Calculated properties

Formula; Symmetry; Theory; Result
cubic CsK2MoF6; F-43m, No. 216; r2SCAN+U; "cell volume 760.4 Å³; number of atoms in the cell 40"
beta-Cr2N; -; PBEsol; "volume of the unit cell 84.05 Å³; number of atoms in the cell 9"
LaSc4GeN3; Cmcm; r2SCAN; unit cell volume (Z = 4) 586.8 Å³
hexagonal NiCu; P-6m2, No. 187; WC; "unit cell volume 21.53 Å³; number of formula units Z 1"
monoclinic Rb3As2; C2/c, No. 15; PBEsol; "cell volume V 712.4 Å³; number of atoms in the cell 20; volume per atom 35.62 Å³"
orthorhombic Mg7Pt23Au4; Cmmm, No. 65; r2SCAN; "unit cell volume (68 atoms) 1052 Å³; volume per atom 15.47 Å³"
sulvanite Cu3NbS4; P-43m, No. 215; LDA; "volume of the conventional unit cell 153.2 Å³; number of atoms in the cell 8"
beta-Li3PO4; -; r2SCAN; "unit cell volume (16 atoms) 153.3 Å³; volume per atom 9.580 Å³"